Simulation summary

| crystal | symmetry | theory | result |
|---|---|---|---|
| Ta-Fe-Pd compound Ta<sub>2</sub>FePd<sub>9</sub> | P4/mmm | r2SCAN | average net Bader charge per Ta atom 1.61 e; average net Bader charge per Fe atom 0.73 e; average net Bader charge per Pd atom -0.44 e |
| BaPd4In2Sn | R-3m | r2SCAN | average net Bader charge per Ba atom 1.27 e; average net Bader charge per Pd atom -0.70 e; average net Bader charge per In atom 0.42 e; average net Bader charge per Sn atom 0.67 e |
| RuO(PO<sub>4</sub>) | C2/c | r2SCAN | average net Bader charge per Ru atom 2.28 e; average net Bader charge per P atom 3.89 e; average net Bader charge per O atom -1.23 e |
| Sc-Zr compound Sc<sub>2</sub>Zr | R32 | r2SCAN | average net Bader charge per Sc atom 0.91 e; average net Bader charge per Zr atom -1.82 e |
| Ba<sub>2</sub>SrTeO<sub>6</sub> | R-3 | r2SCAN | average net Bader charge per Ba atom 1.60 e; average net Bader charge per Sr atom 1.60 e; average net Bader charge per Te atom 3.41 e; average net Bader charge per O atom -1.37 e |
| Sr2CoIrO6 | P-1 | r2SCAN+U | average net Bader charge per Sr atom 1.64 e; average net Bader charge per Co atom 1.49 e; average net Bader charge per Ir atom 2.23 e; average net Bader charge per O atom -1.17 e |
| titanium vanadium indium carbide TiVInC | P-3m1 | r2SCAN | average net Bader charge per Ti atom 1.47 e; average net Bader charge per V atom 1.20 e; average net Bader charge per In atom -0.67 e; average net Bader charge per C atom -1.99 e |
| protactinium iron silicide PaFeSi<sub>2</sub> | Pnma | r2SCAN | average net Bader charge per Pa atom 1.58 e; average net Bader charge per Fe atom -0.47 e; average net Bader charge per Si atom -0.55 e |
| C<sub>8</sub>H<sub>10</sub>O<sub>8</sub>P<sub>2</sub>U | P2<sub>1</sub>/c | r2SCAN+rVV10 | average net Bader charge per U atom 3.15 e; average net Bader charge per H atom 0.19 e; average net Bader charge per C atom -0.21 e; average net Bader charge per P atom 3.66 e; average net Bader charge per O atom -1.34 e |
| MnRuAl12 | Amm2 | r2SCAN | average net Bader charge per Ru atom -5.49 e; average net Bader charge per Al atom 0.80 e |
| strontium calcium uranium nitride Sr<sub>2</sub>CaUN<sub>4</sub> | P2/m | r2SCAN | average net Bader charge per Sr atom 1.43 e; average net Bader charge per Ca atom 1.47 e; average net Bader charge per U atom 2.44 e; average net Bader charge per N atom -1.69 e |
| Ag<sub>2</sub>Cr<sub>2</sub>O<sub>7</sub> (silver dichromate) | P-1 | r2SCAN | average net Bader charge per Ag atom 0.90 e; average net Bader charge per Cr atom 2.16 e; average net Bader charge per O atom -0.87 e |
| MnFe2 | I4/mmm | r2SCAN | average net Bader charge per Mn atom 0.26 e; average net Bader charge per Fe atom -0.13 e |
| La-Ru-Ag compound La<sub>6</sub>RuAg<sub>2</sub> | P2<sub>1</sub>/c | r2SCAN | average net Bader charge per La atom 0.78 e; average net Bader charge per Ru atom -1.67 e; average net Bader charge per Ag atom -1.51 e |
| Sn<sub>4</sub>I<sub>7</sub>Br | P3m1 | r2SCAN+rVV10 | average net Bader charge per Sn atom 0.99 e; average net Bader charge per I atom -0.48 e; average net Bader charge per Br atom -0.60 e |
| C<sub>4</sub>H<sub>6</sub>DyFO<sub>6</sub> | C2/m | r2SCAN+rVV10 | average net Bader charge per Dy atom 2.34 e; average net Bader charge per H atom 0.27 e; average net Bader charge per C atom 1.10 e; average net Bader charge per O atom -1.26 e; average net Bader charge per F atom -0.80 e |
| Cu5As | Cmmm | r2SCAN | average net Bader charge per Cu atom 0.09 e; average net Bader charge per As atom -0.44 e |
| VO<sub>2</sub> (vanadium dioxide) | C2/m | r2SCAN+U | average net Bader charge per V atom 2.22 e; average net Bader charge per O atom -1.11 e |
| strontium ytterbium fluoride SrYbF<sub>5</sub> | C2/c | r2SCAN | average net Bader charge per Sr atom 1.75 e; average net Bader charge per Yb atom 2.34 e; average net Bader charge per F atom -0.82 e |
| La<sub>4</sub>As<sub>3</sub>S | Cmmm | r2SCAN+rVV10 | average net Bader charge per La atom 1.66 e; average net Bader charge per As atom -1.72 e; average net Bader charge per S atom -1.46 e |
| copper platinum tungsten oxide CuPtWO<sub>6</sub> | Pc | r2SCAN+U | average net Bader charge per Cu atom 1.33 e; average net Bader charge per Pt atom 1.76 e; average net Bader charge per W atom 3.18 e; average net Bader charge per O atom -1.05 e |
| nickel cobalt telluride Ni<sub>5</sub>CoTe<sub>12</sub> | C2/m | r2SCAN+rVV10 | average net Bader charge per Ni atom 0.06 e; average net Bader charge per Co atom 0.10 e; average net Bader charge per Te atom -0.04 e |
| HfMn6GaSn5 | P-6m2 | r2SCAN | average net Bader charge per Hf atom 1.39 e; average net Bader charge per Mn atom 0.24 e; average net Bader charge per Ga atom -0.60 e; average net Bader charge per Sn atom -0.45 e |
| Ca2MgFeO6 | C2/m | r2SCAN+U | average net Bader charge per Ca atom 1.62 e; average net Bader charge per Mg atom 1.76 e; average net Bader charge per Fe atom 2.03 e; average net Bader charge per O atom -1.17 e |
| platinum germanide Pt<sub>5</sub>Ge | C2/m | r2SCAN | average net Bader charge per Pt atom -0.16 e; average net Bader charge per Ge atom 0.81 e |
| Sr2NiCu3Ge4 | P-4m2 | r2SCAN | average net Bader charge per Sr atom 1.37 e; average net Bader charge per Ni atom -0.28 e; average net Bader charge per Cu atom -0.26 e; average net Bader charge per Ge atom -0.42 e |
| thallium cobalt fluoride Tl<sub>2</sub>Co<sub>3</sub>F<sub>8</sub> | C2/m | r2SCAN+U+rVV10 | average net Bader charge per Tl atom 0.88 e; average net Bader charge per Co atom 1.53 e; average net Bader charge per F atom -0.79 e |
| MgV<sub>2</sub>O<sub>2</sub>F<sub>6</sub> | P1 | r2SCAN+U | average net Bader charge per Mg atom 1.80 e; average net Bader charge per V atom 2.27 e; average net Bader charge per O atom -0.93 e; average net Bader charge per F atom -0.75 e |
| Ba<sub>2</sub>LaSbO<sub>6</sub> | Fm-3m | r2SCAN | average net Bader charge per Ba atom 1.60 e; average net Bader charge per La atom 2.10 e; average net Bader charge per Sb atom 3.04 e; average net Bader charge per O atom -1.39 e |
| BiRhGeO<sub>6</sub> | P-31c | r2SCAN | average net Bader charge per Bi atom 2.16 e; average net Bader charge per Rh atom 1.80 e; average net Bader charge per Ge atom 2.52 e; average net Bader charge per O atom -1.08 e |
| CsTe<sub>2</sub>O<sub>6</sub> | R-3m | r2SCAN | average net Bader charge per Cs atom 0.91 e; average net Bader charge per Te atom 3.24 e; average net Bader charge per O atom -1.23 e |
| C<sub>5</sub>H<sub>12</sub>AlN | P2<sub>1</sub>/c | r2SCAN+rVV10 | average net Bader charge per N atom -1.59 e; average net Bader charge per H atom -0.12 e; average net Bader charge per Al atom 2.36 e; average net Bader charge per C atom 0.13 e |